DFT results

Task: estimate the hybrid DFT (HSE06) result for Cd_Pt in L12 Fe₃Pt [Pm3̄m] (1/8 substitution) (remark: doubtful: the cells may be in different spin or electronic states, so their differences needn't come from the stated change).
Answer: energy of substitution 0.66 eV

Q: What does DFT (LDA) give for Hf_Lu in Sr₂LuBiO₆ [P2₁/c] (1/4 substitution) (remark: doubtful: it includes the strain energy of another functional's geometry)?
A: The energy of substitution is -0.93 eV.

Task: estimate the SevenNet-l3i5 (machine-learned potential) result for O_Se (site 6 of 6) in Hf₄SSe₆Te [P3m1] (1/24 substitution) (remark: doubtful: it includes the strain energy of another functional's geometry).
Answer: energy of substitution -2.43 eV

Task: estimate the hybrid DFT (HSE06) result for As_O in Ba₂LaRuO₆ [R3̄] (1/18 substitution) (remark: not the ground state; doubtful: the run may have ended in a false, metastable or unconverged electronic or spin state).
Answer: energy of substitution 5.13 eV

Task: estimate the DFT (r2SCAN) result for I_Se (site 2 of 3) in β-Ga₂Se₃ [Cc] (1/30 substitution) (remark: doubtful).
Answer: energy of substitution 1.86 eV

Task: estimate the DFT (r2SCAN) result for Ag_Ru in CaRuRhC₂ [I4̄m2] (1/5 substitution).
Answer: energy of substitution 2.31 eV

Task: estimate the MACE-MPA-0 (machine-learned potential) result for Sn_Ga (14-fold site) in Rh₂NiGa₃ [P4/mmm] (1/12 substitution).
Answer: energy of substitution 0.92 eV

Q: What does SevenNet-l3i5 (machine-learned potential) give for Zr substituting for Sc in Sc2Hf2Co3 [R-3m] (1 in 8)?
A: The energy of substitution is 0.18 eV.